Simulation summary

Tm2SiO5 (No. 14) (600 K) was studied in r2SCAN meta-GGA, where its lattice thermal conductivity along the a axis within a single 100 nm grain equals 1.4 W/(m K), its grain-interior phonon thermal conductivity parallel to b at 100 nm grain size equals 2.1 W/(m K) and its lattice contribution to the thermal conductivity along c within one grain of size 100 nm equals 2.0 W/(m K).
Ag2MnSiSe4 (No. 31) (300 K) was studied in r²SCAN+rVV10, where its lattice thermal conductivity along the a axis within a single 100 nm grain equals 0.49 W/(m K), its grain-interior phonon thermal conductivity parallel to b at 100 nm grain size equals 0.34 W/(m K) and its lattice contribution to the thermal conductivity along c within one grain of size 100 nm equals 0.43 W/(m K).
Within r²SCAN+rVV10, LaY3Se6 (P21/m) (at 600 K) is found to have a lattice thermal conductivity along the a axis within a single 100 nm grain of 0.91 W/(m K), a grain-interior phonon thermal conductivity parallel to b at 100 nm grain size of 1.6 W/(m K) and a lattice contribution to the thermal conductivity along c within one grain of size 100 nm of 1.1 W/(m K).
Within r²SCAN+rVV10, Y2CBr2 (R-3m) (at 600 K) is found to have a lattice thermal conductivity along the a axis within a single 100 nm grain of 3.6 W/(m K), a grain-interior phonon thermal conductivity parallel to b at 100 nm grain size of 3.6 W/(m K) and a lattice contribution to the thermal conductivity along c within one grain of size 100 nm of 0.46 W/(m K).
Within r²SCAN+rVV10, Rb2CuVS4 (Fddd) (at 600 K) is found to have a lattice thermal conductivity along the a axis within a single 100 nm grain of 1.1 W/(m K), a grain-interior phonon thermal conductivity parallel to b at 100 nm grain size of 0.41 W/(m K) and a lattice contribution to the thermal conductivity along c within one grain of size 100 nm of 0.30 W/(m K).
Within r2SCAN meta-GGA, AlP (No. 136) (600 K) is found to have a lattice thermal conductivity along the a axis within a single 100 nm grain of 11 W/(m K), a grain-interior phonon thermal conductivity parallel to b at 100 nm grain size of 11 W/(m K) and a lattice contribution to the thermal conductivity along c within one grain of size 100 nm of 17 W/(m K).
Ba2CrNbO6 (No. 194) (600 K) was studied in r²SCAN+U, where its lattice thermal conductivity along the a axis within a single 100 nm grain equals 2.3 W/(m K), its grain-interior phonon thermal conductivity parallel to b at 100 nm grain size equals 2.3 W/(m K) and its lattice contribution to the thermal conductivity along c within one grain of size 100 nm equals 2.2 W/(m K).
MgScCrS4 (No. 74) (600 K) was studied in r2SCAN meta-GGA, where its lattice thermal conductivity along the a axis within a single 100 nm grain equals 3.9 W/(m K), its grain-interior phonon thermal conductivity parallel to b at 100 nm grain size equals 3.8 W/(m K) and its lattice contribution to the thermal conductivity along c within one grain of size 100 nm equals 3.4 W/(m K).
Within r²SCAN+rVV10, Ag2MnSnTe4 (No. 121) (300 K) is found to have a lattice thermal conductivity along the a axis within a single 100 nm grain of 0.78 W/(m K), a grain-interior phonon thermal conductivity parallel to b at 100 nm grain size of 0.78 W/(m K) and a lattice contribution to the thermal conductivity along c within one grain of size 100 nm of 0.61 W/(m K).
Within r2SCAN meta-GGA, Ba3LaInO6 (No. 167) (300 K) is found to have a lattice thermal conductivity along the a axis within a single 100 nm grain of 2.0 W/(m K), a grain-interior phonon thermal conductivity parallel to b at 100 nm grain size of 2.0 W/(m K) and a lattice contribution to the thermal conductivity along c within one grain of size 100 nm of 3.8 W/(m K).
Cu2CdSiS4 (No. 121) (600 K) was studied in r2SCAN meta-GGA, where its lattice thermal conductivity along the a axis within a single 100 nm grain equals 1.4 W/(m K), its grain-interior phonon thermal conductivity parallel to b at 100 nm grain size equals 1.4 W/(m K) and its lattice contribution to the thermal conductivity along c within one grain of size 100 nm equals 1.0 W/(m K).
Ba4Mn3O10 (Cmce) (at 300 K) was studied in r²SCAN+U, where its lattice thermal conductivity along the a axis within a single 100 nm grain equals 2.9 W/(m K), its grain-interior phonon thermal conductivity parallel to b at 100 nm grain size equals 1.6 W/(m K) and its lattice contribution to the thermal conductivity along c within one grain of size 100 nm equals 2.4 W/(m K).
SrY2Si3O10 (P-1) (at 300 K) was studied in r2SCAN meta-GGA, where its lattice thermal conductivity along the a axis within a single 100 nm grain equals 2.7 W/(m K), its grain-interior phonon thermal conductivity parallel to b at 100 nm grain size equals 2.3 W/(m K) and its lattice contribution to the thermal conductivity along c within one grain of size 100 nm equals 2.3 W/(m K).
CaB2S4 (No. 60) (300 K) was studied in r2SCAN meta-GGA, where its lattice thermal conductivity along the a axis within a single 100 nm grain equals 0.77 W/(m K).
NaBa3TaO6 (R-3c) (at 300 K) was studied in r2SCAN meta-GGA, where its lattice thermal conductivity along the a axis within a single 100 nm grain equals 2.4 W/(m K), its grain-interior phonon thermal conductivity parallel to b at 100 nm grain size equals 2.4 W/(m K) and its lattice contribution to the thermal conductivity along c within one grain of size 100 nm equals 2.6 W/(m K).
PbAlIO6 (No. 149) (300 K) was studied in r2SCAN meta-GGA, where its lattice thermal conductivity along the a axis within a single 100 nm grain equals 5.1 W/(m K), its grain-interior phonon thermal conductivity parallel to b at 100 nm grain size equals 5.1 W/(m K) and its lattice contribution to the thermal conductivity along c within one grain of size 100 nm equals 2.0 W/(m K).
KLaO2 (No. 166) (300 K) was studied in r2SCAN meta-GGA, where its lattice thermal conductivity along the a axis within a single 100 nm grain equals 4.4 W/(m K), its grain-interior phonon thermal conductivity parallel to b at 100 nm grain size equals 4.4 W/(m K) and its lattice contribution to the thermal conductivity along c within one grain of size 100 nm equals 1.6 W/(m K).
Within r2SCAN meta-GGA, CaHf(AsO4)2 (No. 119) (300 K) is found to have a lattice thermal conductivity along the a axis within a single 100 nm grain of 4.6 W/(m K), a grain-interior phonon thermal conductivity parallel to b at 100 nm grain size of 4.6 W/(m K) and a lattice contribution to the thermal conductivity along c within one grain of size 100 nm of 5.8 W/(m K).
Within r2SCAN meta-GGA, BaYbSi4N7 (No. 186) (600 K) is found to have a lattice thermal conductivity along the a axis within a single 100 nm grain of 3.6 W/(m K), a grain-interior phonon thermal conductivity parallel to b at 100 nm grain size of 3.6 W/(m K) and a lattice contribution to the thermal conductivity along c within one grain of size 100 nm of 3.8 W/(m K).
Within r2SCAN meta-GGA, Al2SiS (No. 122) (600 K) is found to have a lattice thermal conductivity along the a axis within a single 100 nm grain of 7.0 W/(m K), a grain-interior phonon thermal conductivity parallel to b at 100 nm grain size of 7.0 W/(m K) and a lattice contribution to the thermal conductivity along c within one grain of size 100 nm of 6.4 W/(m K).
Rh2O3(III)-type In2O3 (300 K) was studied in r2SCAN meta-GGA, where its lattice thermal conductivity along the a axis within a single 100 nm grain equals 6.0 W/(m K), its grain-interior phonon thermal conductivity parallel to b at 100 nm grain size equals 5.4 W/(m K) and its lattice contribution to the thermal conductivity along c within one grain of size 100 nm equals 4.6 W/(m K).
Sr2NiN2 (No. 139) (300 K) was studied in r2SCAN meta-GGA, where its lattice thermal conductivity along the a axis within a single 100 nm grain equals 6.0 W/(m K), its grain-interior phonon thermal conductivity parallel to b at 100 nm grain size equals 6.0 W/(m K) and its lattice contribution to the thermal conductivity along c within one grain of size 100 nm equals 7.0 W/(m K).
Cs2PtCl4 (No. 123) (300 K) was studied in r²SCAN+rVV10, where its lattice thermal conductivity along the a axis within a single 100 nm grain equals 0.58 W/(m K), its grain-interior phonon thermal conductivity parallel to b at 100 nm grain size equals 0.58 W/(m K) and its lattice contribution to the thermal conductivity along c within one grain of size 100 nm equals 0.76 W/(m K).
CuScSnS4 (Imma) (at 600 K) was studied in r2SCAN meta-GGA, where its lattice thermal conductivity along the a axis within a single 100 nm grain equals 1.6 W/(m K), its grain-interior phonon thermal conductivity parallel to b at 100 nm grain size equals 1.6 W/(m K) and its lattice contribution to the thermal conductivity along c within one grain of size 100 nm equals 1.4 W/(m K).
La3InS6 (No. 18) (300 K) was studied in r2SCAN meta-GGA, where its lattice thermal conductivity along the a axis within a single 100 nm grain equals 0.99 W/(m K), its grain-interior phonon thermal conductivity parallel to b at 100 nm grain size equals 0.86 W/(m K) and its lattice contribution to the thermal conductivity along c within one grain of size 100 nm equals 1.9 W/(m K).
CsTi2Cl7 (P2/c) (at 300 K) was studied in r²SCAN+U+rVV10, where its lattice thermal conductivity along the a axis within a single 100 nm grain equals 0.52 W/(m K), its grain-interior phonon thermal conductivity parallel to b at 100 nm grain size equals 0.97 W/(m K) and its lattice contribution to the thermal conductivity along c within one grain of size 100 nm equals 0.93 W/(m K).
MnPS3 (No. 12) (300 K) was studied in r²SCAN+rVV10, where its lattice thermal conductivity along the a axis within a single 100 nm grain equals 4.2 W/(m K), its grain-interior phonon thermal conductivity parallel to b at 100 nm grain size equals 4.0 W/(m K) and its lattice contribution to the thermal conductivity along c within one grain of size 100 nm equals 1.2 W/(m K).
Ca3Mo2O7 (No. 9) (300 K) was studied in r²SCAN+U, where its lattice thermal conductivity along the a axis within a single 100 nm grain equals 2.8 W/(m K), its grain-interior phonon thermal conductivity parallel to b at 100 nm grain size equals 3.6 W/(m K) and its lattice contribution to the thermal conductivity along c within one grain of size 100 nm equals 4.0 W/(m K).
PbZrO3 (No. 14) (600 K) was studied in r2SCAN meta-GGA, where its lattice thermal conductivity along the a axis within a single 100 nm grain equals 1.4 W/(m K), its grain-interior phonon thermal conductivity parallel to b at 100 nm grain size equals 1.7 W/(m K) and its lattice contribution to the thermal conductivity along c within one grain of size 100 nm equals 1.6 W/(m K).
Within r²SCAN+U, MnAsO4 (No. 14) (300 K) is found to have a lattice thermal conductivity along the a axis within a single 100 nm grain of 3.0 W/(m K), a grain-interior phonon thermal conductivity parallel to b at 100 nm grain size of 2.7 W/(m K) and a lattice contribution to the thermal conductivity along c within one grain of size 100 nm of 3.3 W/(m K).
Within r2SCAN meta-GGA, Mg2BN2Br (C2/c) (at 300 K) is found to have a lattice thermal conductivity along the a axis within a single 100 nm grain of 3.8 W/(m K), a grain-interior phonon thermal conductivity parallel to b at 100 nm grain size of 3.5 W/(m K) and a lattice contribution to the thermal conductivity along c within one grain of size 100 nm of 3.2 W/(m K).
LaOS (No. 64) (600 K) was studied in r2SCAN meta-GGA, where its lattice thermal conductivity along the a axis within a single 100 nm grain equals 1.3 W/(m K), its grain-interior phonon thermal conductivity parallel to b at 100 nm grain size equals 2.9 W/(m K) and its lattice contribution to the thermal conductivity along c within one grain of size 100 nm equals 2.8 W/(m K).